Calculated properties

crystal, space group, case, functional, remark, result
GaRh4Sb, Cmcm, -, r2SCAN, -, size of the Sb NMR quadrupolar coupling CQ 256 MHz; highest Sb NQR frequency 75.7 MHz
TaC10N2H10Cl4, C2/m, -, r2SCAN+rVV10, -, magnitude of the Ta spin magnetic moment with spin-orbit coupling 0.37 Bohr magnetons
Co8Fe2WTa, P-4m2, -, MACE-MPA-0 (machine-learned potential), -, lowest optical-branch frequency at the BZ center (negative for an imaginary mode) 52.08 cm^-1
Mg10Si3O18H4, Pnn2, -, revPBE+D3, -, C33 276 GPa; C44 90.3 GPa; C66 90.3 GPa
Sn3Ni12Ti, P4/mmm, -, r2SCAN, -, first-neighbor distance r(Ni–Ni) 2.51 Å; shortest Ti–Ni distance 2.51 Å; shortest Ni–Sn distance 2.59 Å
non-crystalline La0.54Y0.24Al0.22O1.5, -, -, r2SCAN+rVV10, a learned potential made the glass, mass per unit volume 5.46 g/cm³
Co4Ni8Na3KO16, Cmmm, -, r2SCAN+U+rVV10, -, shear modulus μ 112 GPa; elastic modulus (E) 281 GPa
Bi3Ba4NaO12, Im-3m, -, HSE06, -, high-frequency relative permittivity 4.29; index of refraction 2.07; birefringence 0.000; electronic zero-frequency reflectivity R(0) 0.122; αel 39.1 Å³ per formula unit
Cs6AuBr2Cl3, C2/m, -, r2SCAN+rVV10, -, "calculated smallest direct band-gap energy Eg,dir 3.81 eV; calculated fundamental gap including spin–orbit effects 3.65 eV"
NpIn3Br6, P21/c, -, r2SCAN+U, -, Np magnetic moment 3.78 Bohr magnetons
Sn2ZnCdCu4S8, P-42m, "(001) surface, terminated by a half layer of Cu over 2 S and CdSn, from the bulk band edges", r2SCAN, -, CBM depth below vacuum 4.63 eV
V2O9Se2, P21/c, "Ti-for-vanadium substitution (Ti_V), site 4e at 0.39 0.13 0.63", r2SCAN+rVV10 with HSE06 band edges, -, full width at half maximum of the emission band at 300 K for electron capture at charge 0 0.63 eV